Calculated properties

cubic HfRuRhIn (F-43m) by r2SCAN → density of states at the Fermi energy including spin-orbit interaction 0.10 per eV per atom
monoclinic La3GeTe2 (C2/c) by r2SCAN+rVV10 → density of states at the Fermi energy including spin-orbit interaction 0.36 per eV per atom
monoclinic K5PoO6 (C2/m) by r2SCAN → density of states at the Fermi energy including spin-orbit interaction 0.74 per eV per atom
tetragonal Sr2Mg4AgAu3 (P-4m2) by r2SCAN → density of states at the Fermi energy including spin-orbit interaction 0.46 per eV per atom
monoclinic MgPdPt (Pm) by r2SCAN → density of states at the Fermi energy including spin-orbit interaction 0.41 per eV per atom
orthorhombic Sr2Au3Ge (Pmm2) by r2SCAN → density of states at the Fermi energy including spin-orbit interaction 0.35 per eV per atom
tetragonal ScNiAu2 (I-4m2) by r2SCAN → density of states at the Fermi energy including spin-orbit interaction 0.33 per eV per atom
cubic Th6OsCl15 (Im-3m) by r2SCAN+rVV10 → density of states at the Fermi energy including spin-orbit interaction 0.33 per eV per atom
orthorhombic TiV2Pt (Ama2) by r2SCAN → density of states at the Fermi energy including spin-orbit interaction 0.62 per eV per atom, cohesive energy with SOC 5.35 eV/atom
tetragonal MgAu2Zn (I-4m2) by r2SCAN → density of states at the Fermi energy including spin-orbit interaction 0.19 per eV per atom
CaPtGeSi2 (I4mm) by r2SCAN → density of states at the Fermi energy including spin-orbit interaction 0.25 per eV per atom
NaCaTlSn (F-43m) by r2SCAN → density of states at the Fermi energy including spin-orbit interaction 0.03 per eV per atom
tetragonal Pt5GeSi (P4/mmm) by r2SCAN → density of states at the Fermi energy including spin-orbit interaction 0.13 per eV per atom
tetragonal Ta4CoAl (P4/mcc) by r2SCAN → density of states at the Fermi energy including spin-orbit interaction 0.94 per eV per atom, cohesive energy with SOC 6.59 eV/atom
hexagonal Nb4C2SbS (P-6m2) by r2SCAN → density of states at the Fermi energy including spin-orbit interaction 0.45 per eV per atom
monoclinic SrIr2Sb2 (C2/m) by r2SCAN → density of states at the Fermi energy including spin-orbit interaction 0.35 per eV per atom